{"formula": "alpha-beryllium hydride", "sg": "#72", "xc": "rev-vdW-DF2", "conventional cell volume [Å³]": 279.0, "number of atoms in the cell": 36}
{"formula": "tetragonal Ru5ZnAl7", "sg": "#129", "xc": "r²SCAN", "unit cell volume [Å³]": 352.3, "number of atoms in the cell": 26, "volume per atom [Å³]": 13.55}
{"formula": "orthorhombic Cs4V2O3S4", "sg": "#62", "xc": "r2SCAN+rVV10", "unit-cell volume [Å³]": 1417, "number of formula units Z": 4}
{"formula": "tetragonal ordered Cd0.2Zn0.8Se", "sg": "#82", "xc": "HSEsol", "unit-cell volume [Å³]": 466.8, "number of atoms in the cell": 20}
{"formula": "cubic Ti6RhPd", "sg": "#200", "xc": "r²SCAN", "conventional cell volume (8 atoms) [Å³]": 126.6}
{"formula": "Rh2CuGa", "sg": "Fm-3m", "xc": "rev-vdW-DF2", "conventional cell volume (16 atoms) [Å³]": 214.7, "volume per atom [Å³]": 13.42}
{"formula": "cubic Ti3Fe5", "sg": "#229", "xc": "GGA-PBEsol", "conventional cell volume [Å³]": 190.5, "number of formula units Z": 2}
{"formula": "monoclinic Ca6La6O3(BO3)8", "sg": "#8", "xc": "r²SCAN", "conventional cell volume (Z = 2) [Å³]": 1164}
{"formula": "monoclinic Ta2VCo2Cu", "sg": "#12", "xc": "r²SCAN", "conventional cell volume [Å³]": 158.5, "number of atoms in the cell": 12, "volume per atom [Å³]": 13.21}
{"formula": "L12 Pt3In", "xc": "PET-OMAD-S (machine-learned potential)", "volume of the conventional unit cell [Å³]": 63.59, "number of formula units Z": 1}
{"formula": "triclinic KZr5Te10", "sg": "#2", "xc": "DFT-LDA", "unit cell volume [Å³]": 559.4, "number of atoms in the cell": 16}
{"formula": "Cs2NiF5", "sg": "P4/mmm", "xc": "HSE", "cell volume V (Z = 1) [Å³]": 171.6, "volume per atom [Å³]": 21.45}